First-principles data

C6Br6 (P21/c) by CHGNet 0.3.0+D3(BJ) (machine-learned potential) (remark: doubtful: it relaxed to a cell whose proportions differ from the given one's by over 8%) -> unit cell volume 489.9 Å³, number of formula units Z 2
In2AlP2As (P3m1) by SevenNet-0 (machine-learned potential) -> cell volume 152.3 Å³, number of formula units Z 1
orthorhombic K2 S1 Sr2 Te2 (Immm, no. 71) by DFT (r2SCAN) -> unit cell volume 516.5 Å³, number of formula units Z 2, volume per atom 36.89 Å³
La2RhSn4 (Amm2) by DFT (PBEsol) -> volume of the conventional unit cell (Z = 2) 363.8 Å³, volume per atom 25.98 Å³
cubic Cr1 H6 Rb3 (Fm-3m, no. 225) by DFT (PBEsol) -> cell volume V (40 atoms) 665.5 Å³
rhombohedral Ag1 Ca2 Cl6 Li1 (R3, no. 146) by PET-OMat-S (machine-learned potential) -> volume of the unit cell (hexagonal axes, 30 atoms) 757.5 Å³
hexagonal C1 F1 K1 O3 Sr1 (P-6m2, no. 187) by DFT (r2SCAN) -> cell volume 112.7 Å³, number of formula units Z 1, volume per atom 16.09 Å³
triclinic Bi1 K1 Nb2 O7 (P1, no. 1) by hybrid DFT (HSE06) -> unit-cell volume 332.6 Å³, number of atoms in the cell 22
CaFeO3 (Pnma) by DFT (PBEsol) -> volume of the unit cell 203.1 Å³, number of atoms in the cell 20, volume per atom 10.15 Å³
orthorhombic Ge4 Hf1 Pt4 Zr2 (Immm, no. 71) by DFT (PBEsol) -> volume of the unit cell (Z = 2) 371.2 Å³
tetragonal Ge2 Ru2 Sr1 (I4/mmm, no. 139) by r2SCAN+D3(BJ) -> cell volume (Z = 2) 188.8 Å³
orthorhombic As1 Au2 O8 P1 Sr2 (Amm2, no. 38) by hybrid DFT (HSE06) -> unit cell volume (28 atoms) 415.7 Å³, volume per atom 14.85 Å³
orthorhombic Ge2 Pd1 Pt1 (Pmc2<sub>1</sub>, no. 26) by MACE-MPA-0 (machine-learned potential) -> cell volume V 133.1 Å³, number of atoms in the cell 8
DyFe3Te4 (C2/m) by DFT (r2SCAN) -> volume of the unit cell (Z = 2) 399.8 Å³
GdCd2 (P6/mmm) by DFT (r2SCAN) -> cell volume V (Z = 1) 73.86 Å³, volume per atom 24.62 Å³
rhombohedral Ga3 Li2 (R-3m, no. 166) by DFT (r2SCAN) -> unit-cell volume (hexagonal axes, 15 atoms) 240.6 Å³
rhombohedral Ge2 Ta1 V1 (R-3m, no. 166) by MACE-MPA-0 (machine-learned potential) -> unit cell volume (hexagonal axes) 199.8 Å³, number of atoms in the cell 12
triclinic C<sub>16</sub>H<sub>12</sub>Br<sub>2</sub>CuN<sub>8</sub> (P-1, no. 2) by r2SCAN+rVV10 -> unit cell volume 437.2 Å³, number of atoms in the cell 39
triclinic Au1 Cu1 Ga1 In1 Se2 Te2 (P1, no. 1) by PET-OMat-S (machine-learned potential) -> volume of the conventional unit cell 225.6 Å³, number of formula units Z 1
RuCu2 (Fm-3m) by PET-OMat-S (machine-learned potential) -> volume of the unit cell 187.6 Å³, number of atoms in the cell 12
trigonal As1 Ga1 Nb2 S4 (P-3m1, no. 164) by PET-OMat-S (machine-learned potential) -> unit-cell volume (Z = 1) 159.6 Å³, volume per atom 19.95 Å³
rhombohedral Ir3 Se8 (R-3, no. 148) by optB86b-vdW -> cell volume V (hexagonal axes, 33 atoms) 650.8 Å³, volume per atom 19.72 Å³
rhombohedral Ge1 Sn4 Te5 (R-3m, no. 166) by PET-OMat-S (machine-learned potential) -> unit cell volume (hexagonal axes) 949.1 Å³, number of formula units Z 3
chalcopyrite MgSnSb<sub>2</sub> by r2SCAN+rVV10 -> unit cell volume 549.0 Å³, number of atoms in the cell 16
monoclinic H2 K2 P1 (Cm, no. 8) by DFT (r2SCAN) -> unit cell volume (Z = 4) 497.8 Å³
rhombohedral Au12 Ca2 Cu5 (R-3m, no. 166) by DFT (r2SCAN) -> unit cell volume (hexagonal axes, 57 atoms) 1016 Å³
rhombohedral Cu1 La1 Pd1 Zn1 (R3m, no. 160) by HISS+SOC -> volume of the unit cell (hexagonal axes, Z = 3) 246.0 Å³
tetragonal Ni7 Se1 Ta2 (P4/nmm, no. 129) by r2SCAN+rVV10 -> volume of the unit cell (Z = 2) 259.8 Å³
trigonal As1 Cd1 Cl1 Hg1 (P3m1, no. 156) by DFT (PBE) -> unit cell volume 127.1 Å³, number of formula units Z 1
FrCeCl5 (Immm) by r2SCAN+U -> unit cell volume (Z = 2) 491.1 Å³
tetragonal Au6 Mo1 Zn1 (P4/mmm, no. 123) by DFT (PBEsol) -> cell volume V 133.2 Å³, number of formula units Z 1
Mn4PdPtNi6 (C2/m) by MACE-MPA-0 (machine-learned potential) -> unit cell volume (Z = 2) 306.2 Å³